{"formula": "niobium trialuminide (NbAl3)", "sg": "P63/mmc, #194", "xc": "DFT (PBEsol)", "near-Fermi-level density of states (DOS, window half-width ≈ 0.2 eV) [states/eV per atom]": 0.528}
{"formula": "BaAl2Ge2O8", "sg": "C2/c, #15", "case": "Tb dopant on a Ba site", "xc": "r2SCAN with HSE06 band edges", "number of unpaired electrons outside 4f shells in charge state +1": 0.00, "number of unpaired electrons outside 4f shells in charge state 0": 1, "number of unpaired electrons outside 4f shells in charge state -1": 0.00}
{"formula": "Hf2VSe4Te2", "sg": "P3m1", "xc": "rVV10", "ΔEf [eV/atom]": -0.89}
{"formula": "Hf7ZrO16", "sg": "P1, #1", "case": "holes in the valence band", "xc": "r2SCAN + spin-orbit coupling", "S at carrier concentration 1e+18 cm⁻³ and T = 300 K [μV K⁻¹]": 632, "S at carrier concentration 1e+19 cm⁻³ and T = 300 K [μV K⁻¹]": 435, "S at carrier concentration 1e+20 cm⁻³ and T = 300 K [μV K⁻¹]": 249, "S at carrier concentration 1e+21 cm⁻³ and T = 300 K [μV K⁻¹]": 117}
{"formula": "Dion–Jacobson RbNdTa2O7(100) surface", "sg": "P4/mmm, #123", "case": "RbNdO2-terminated, with Ta2O5 beneath, from the bulk band edges", "xc": "HSE06 hybrid DFT", "remark": "4f levels left out", "CBM depth below vacuum [eV]": 1.73}
{"formula": "BaPd2In5", "sg": "Immm, #71", "xc": "PET-OMat-S (machine-learned potential)", "Voigt–Reuss–Hill shear modulus [GPa]": 23.84, "aggregate Young's modulus Y (VRH) [GPa]": 62.39, "Poisson's ratio from the Hill-averaged bulk and shear moduli": 0.309, "longitudinal acoustic velocity (polycrystalline average) [km/s]": 3.366, "isotropic aggregate VS [km/s]": 1.771, "Debye temperature from elastic constants [K]": 201.0}
{"formula": "HgRu2P", "sg": "Cmcm", "xc": "MACE-MPA-0 (machine-learned potential)", "remark": "doubtful: it relaxed to a cell whose proportions differ from the given one's by over 8%; without LO-TO splitting", "highest phonon wavenumber at q = 0 (without LO–TO splitting) [cm^-1]": 450}
{"formula": "La2TaIr4Ge3", "sg": "P-4m2, #115", "xc": "r2SCAN meta-GGA", "avg. Bader vol. (La) [Å3]": 20.3, "avg. Bader vol. (Ta) [Å3]": 15.0, "avg. Bader vol. (Ir) [Å3]": 22.5, "avg. Bader vol. (Ge) [Å3]": 15.1}
{"formula": "La3PtAl3Ge2", "sg": "P-62m, #189", "xc": "r2SCAN meta-GGA", "B0 [GPa]": 76}
{"formula": "Na2VAs2", "sg": "Ibam", "xc": "r2SCAN meta-GGA", "electric field gradient Vzz at Na [×10²¹ V/m²]": -0.27, "quadrupole asymmetry parameter for sodium": 0.55, "Na NQCC (absolute value) [MHz]": 0.668, "highest nuclear quadrupole resonance frequency of sodium [MHz]": 0.350, "electric field gradient Vzz at V [×10²¹ V/m²]": -2.98, "quadrupole asymmetry parameter for vanadium": 0.30}
{"formula": "Pd2SbTe2", "sg": "P63/mmc, #194", "case": "121Sb Mössbauer spectrum", "xc": "r2SCAN+rVV10", "Sb isomer shift δ (vs. InSb) [mm/s]": -0.86, "nuclear quadrupole coupling constant of antimony [mm/s]": -6.93, "electric field gradient Vzz at Sb [×10²¹ V/m²]": 15.8, "quadrupole asymmetry parameter for antimony": 0.00}
{"formula": "zinc azide (Zn(N3)2)", "sg": "P21/c, #14", "xc": "at 0 K, the Pockels tensor", "max. clamped EO coefficient rij [pm/V]": 0.00, "best-direction ratio of clamped n³r to the dielectric constant along the field [pm/V]": 0.00, "largest n³r at constant strain [pm/V]": 0.00}
{"formula": "chromium aluminum carbide MAX phase", "sg": "P63/mmc, #194", "observed": "density 5.24 g/cm³ (211 MAX phase)", "xc": "r2SCAN meta-GGA", "crystal density [g/cm^3]": 5.27, "cohesive energy Ec [eV/atom]": 4.68, "DOS at the Fermi level [per eV per atom]": 0.435}
{"formula": "ScMgZn6", "sg": "Amm2, #38", "xc": "r2SCAN meta-GGA", "second-order elastic constant C11 [GPa]": 163, "second-order elastic constant C12 [GPa]": 60.9, "second-order elastic constant C13 [GPa]": 38.9, "second-order elastic constant C22 [GPa]": 114, "second-order elastic constant C23 [GPa]": 54.9, "second-order elastic constant C33 [GPa]": 130}
{"formula": "wurtzite silicon carbide", "xc": "r2SCAN meta-GGA", "sum of the elastic compliance constants s11 and s12 at 0 K [1/TPa]": 1.62, "s13(0 K) [1/TPa]": -0.13, "s33(0 K) [1/TPa]": 1.80}
{"formula": "YGa4N5", "sg": "I4/m", "xc": "DFT (PBEsol)", "effective mass of electrons [m₀]": 0.26}
{"formula": "GaAl7O12", "sg": "R-3, #148", "case": "N interstitial", "xc": "r2SCAN, against HSE06's band edges", "donor ionization energy [eV]": 4.83, "acceptor transition level relative to the valence band maximum [eV]": 3.84, "deepest defect transition level, from the nearer of the VBM and CBM [eV]": 3.56}
{"formula": "clinopyroxene LiCrGe2O6", "sg": "P21/c, #14", "xc": "AM05", "remark": "in its own antiferromagnetic order", "net spin moment [Bohr magnetons per atom]": 0.00}
{"formula": "half-Heusler TaRuSb", "xc": "r2SCAN meta-GGA", "remark": "signs depend on the cell's orientation", "electro-optic tensor element r41 [pm/V]": -1.53}
{"formula": "Sb2SSe2", "sg": "R3m, #160", "xc": "rVV10", "remark": "doubtful: the gap is so narrow that the bands may be inverted", "hole effective mass (harmonic mean over directions) [m₀]": 0.864}
{"formula": "Mg3InN3", "sg": "R3m, #160", "xc": "r2SCAN meta-GGA", "mean atomic volume [Å³/atom]": 13.4}
{"formula": "rhombohedral lanthanum ferrite", "sg": "R-3c, #167", "case": "uniaxial ε_[0001] = -3%, ε⊥ = 0", "xc": "optB86b-vdW", "calculated bandgap [eV]": 0.00}
{"formula": "rock-salt tin telluride", "observed": "density 6.45 g/cm³ (cubic), cohesive energy 568 kJ/mol (heats of formation)", "xc": "r2SCAN+rVV10", "crystal density [g/cm^3]": 6.46, "formation energy with respect to competing phases [meV per atom]": -39, "cohesive energy Ec [eV/atom]": 3.27}
{"formula": "TaW5", "sg": "C2/m", "case": "(100) surface, 4.8 Å film", "xc": "DFT (PBEsol)", "surface energy per unit area [J/m²]": 4.55}